DFT results

1. tetragonal TeO2(110)/monoclinic MgGeO3(11-1): r²SCAN+rVV10 with HSE06 band edges valence band offset ΔEv (positive if lower in MgGeO3) 0.54 eV, conduction band offset ΔEc (positive if lower in MgGeO3) 0.08 eV
2. Pt2CuAu8 (C2/m): r²SCAN distance between nearest gold atoms 2.81 angstrom, Cu–Au nearest-neighbor distance 2.81 angstrom, Pt–Au nearest-neighbor distance 2.83 angstrom
3. CoNb2N3 (P-62m), dilute Mo solute: r²SCAN Nb-site substitutional solution enthalpy of Mo -0.79 eV, heat of solution of molybdenum on the niobium sublattice at the solubility limit 0.46 eV, Mo_Nb defect relaxation volume ΔV_rel -1.9 Å³
4. CsPdTe (C2/m), temp. 300 K: r²SCAN+rVV10 cubic anharmonic force as a percentage of the harmonic force at classical thermal displacements 26, 100 × τ_4ph⁻¹/τ_total⁻¹ for heat-carrying modes 19, off-diagonal contribution to lattice thermal conductivity in percent 8
5. Dy10Se11S3 (P2/m): r²SCAN+rVV10 formation energy -2.23 eV/atom
6. C12H10Li2N4O10 (P2_1/m): HSE computed band gap 3.93 eV
7. NbIr4Al5 (P4/mmm): r²SCAN principal component of the electric field gradient at the niobium site 7.09 ×10²¹ V/m², quadrupole asymmetry parameter for niobium 0.00, Nb NQCC (absolute value) 54.9 MHz, highest nuclear quadrupole resonance frequency of niobium 9.14 MHz
8. InGaSSe (C2/m): rVV10 bulk elastic modulus 27 GPa
9. Ag3HfTe4 (P-43m): r²SCAN+rVV10 bulk elastic modulus 19 GPa
10. GeN4H10F6 (P2_1/c): r²SCAN+rVV10 C11 54.8 GPa, C12 19.9 GPa, C13 27.2 GPa, C22 38.3 GPa, C23 17.8 GPa, C33 51.5 GPa
11. YMg2As2 (P-3m1): r²SCAN average partial charge on yttrium by Bader partitioning 1.67 e, average partial charge on magnesium by Bader partitioning 1.59 e, average partial charge on arsenic by Bader partitioning -2.43 e
12. Na2TlCaF8 (Pmmm): r²SCAN total spin magnetization with SOC 1.00 μB per formula unit
13. EuYSi2O7 (C2): r²SCAN shifted to the HSE06 gap direct absorption edge (α = 1 μm⁻¹) 3.46 eV, computed E_onset − Eg 0.00 eV, direct absorption edge (α = 10 μm⁻¹) 3.48 eV, optical absorption coefficient for vertical transitions at a wavelength of 589 nm 0.00 per μm, limiting efficiency of a 0.5-micrometre-thick solar cell based on the direct absorption spectrum 1.4 %
14. C14H11N3O2 (P-1): r²SCAN+rVV10 hole effective mass at 9° from the b axis 9.4 m₀, effective mass of holes at 13° to the c-axis 14 m₀
15. ZnMg3S3Se (R3m), +1% equibiaxial strain in (11-20): r²SCAN lowest zone-center optical phonon frequency (negative if imaginary) 44.89 cm⁻¹, one-third of the trace of the high-frequency dielectric tensor 4.287, mean long-wavelength refractive index 2.070
16. La2Fe2Al (P4/mbm): r²SCAN + SOC magnetocrystalline anisotropy constant 0.23 MJ/m³, MAE 0.079 meV per magnetic atom, magnetocrystalline anisotropy field μ₀H_A 1.4 T, dimensionless magnetic hardness (κ) 1.28, theoretical maximum energy product 34 kJ/m³, total spin magnetisation (μ₀M_spin) 0.42 T